Task: estimate the an estimate of Ce³⁺'s light (r2SCAN+U ΔSCF and a learned potential's force constants) result for SrLaAlO<sub>4</sub> (P2<sub>1</sub>2<sub>1</sub>2<sub>1</sub>).
Answer: estimated Ce³⁺ Stokes shift 0.34 eV and estimated FWHM of each of the two Ce³⁺ emission bands at room temperature 231 meV

Q: What does an estimate of Ce³⁺'s light (r2SCAN+U ΔSCF and a learned potential's force constants) give for Li2LaAlO4 (I-42m)?
A: The estimated Ce³⁺ Stokes shift is 0.19 eV and the estimated FWHM of each of the two Ce³⁺ emission bands at room temperature is 183 meV.

Task: estimate the an estimate of Ce³⁺'s light (r2SCAN+U ΔSCF and a learned potential's force constants) result for LiBaMgGaSiN<sub>4</sub> (I-4).
Answer: estimated Ce³⁺ Stokes shift 0.10 eV and estimated FWHM of each of the two Ce³⁺ emission bands at room temperature 136 meV